When NbNi6Al (No. 123) is calculated with r2SCAN, the absorption of a small sphere in water (400 to 700 nm) is 11 μm²/μm³ and the absorption of a small sphere in water (700 to 1350 nm) is 2.3 μm²/μm³.

When K2As3 (Fmmm) is calculated with r2SCAN+rVV10, the formation energy is -0.5 eV/atom.

When Zr0.63Al0.22Si0.08Hf0.07O1.89 glass is calculated with r2SCAN+rVV10 (remark: a learned potential made the glass), the Cahill-Pohl minimum thermal conductivity at 300 K is 1.1 W/(m K), the Cahill-Pohl minimum thermal conductivity at high temperature is 1.3 W/(m K), the longitudinal speed of sound is 6.00 km/s and the transverse speed of sound is 3.19 km/s.

When Y2NbIr3 (No. 194) is calculated with HSE06, the density of states within about 0.4 eV of the Fermi level is 0.523 states/eV per atom.

When Sb substituting for Ge (next to 2 Ge and 2 Sn) in Sn5Ge5Si2 (Pm) (1 in 10) is calculated with mBEEF, the density of states within about 0.4 eV of the Fermi level is 0.163 states/eV per atom.

We ran r2SCAN+rVV10 on the fcc platinum(111)/orthorhombic lead bromide (001) interface (remark: this method failed a lab check: work of separation) and found that its work of separation is 0.852 J/m².

We ran r2SCAN on W44Mo20O (No. 8) (spin polarisation off) and found that its formation energy is 0.0 eV/atom.

We ran LDA on LaGaSi (No. 187) and found that its volume is 21 Å³/atom.